We ran GGA-PBE on HgV$_{2}$O$_{6}$ (space group I4$_{1}$) and found that its cell volume (36 atoms) is 2039 Å³.